We ran MACE-MPA-0 (machine-learned potential) on NiNaO2 [P2_1/c] and found that its volume of the conventional unit cell (8 atoms) is 82.18 Å³. We ran DFT-r2SCAN on CuCdInS3 [Cm] and found that its volume of the conventional unit cell (Z = 2) is 270.8 Å³. When CuCl2 [P21/c] is calculated with r2SCAN+rVV10, the volume of the conventional unit cell is 122.8 Å³ and the number of atoms in the cell is 6. We ran DFT-PBEsol on Cd4SSe2Te [Pmm2] and found that its volume of the conventional unit cell is 229.8 Å³ and its number of formula units Z is 1. We ran DFT-r2SCAN on AlRhRuW [P4mm] and found that its volume of the conventional unit cell (Z = 1) is 55.83 Å³. We ran r2SCAN+D4 on CuBaB2O5 [C2] and found that its volume of the conventional unit cell (Z = 2) is 234.4 Å³. When Ru4Hf3N7 [C2/m] is calculated with DFT-HSE06, the volume of the conventional unit cell is 293.3 Å³ and the number of formula units Z is 2. We ran DFT-PBEsol on AuNb5 [P4/mmm] and found that its volume of the conventional unit cell (6 atoms) is 104.9 Å³. We ran WC on NiLa2SiTe6 [P4/mmm] and found that its volume of the conventional unit cell is 282.1 Å³ and its number of atoms in the cell is 10. We ran DFT-PBEsol on VTi3LaN5 [Pmmn] and found that its volume of the conventional unit cell is 212.0 Å³ and its number of atoms in the cell is 20. When Zr4O6(OH)4·H2O [Cc] is calculated with DFT-r2SCAN, the volume of the conventional unit cell is 830.8 Å³ and the number of atoms in the cell is 84. We ran DFT-PBEsol on NbS [I4_1md] and found that its volume of the conventional unit cell is 120.9 Å³ and its number of atoms in the cell is 8.